DFT results

According to PET-OMAD-S (machine-learned potential), Cd4S2SeTe (P-4m2) has a shear modulus (Hill average) of 14.63 GPa, a Young's modulus (Hill average) of 40.15 GPa, an elastic constant C11 of 79.29 GPa, an elastic constant C12 of 32.91 GPa, an elastic constant C13 of 45.92 GPa and an elastic constant C33 of 61.94 GPa.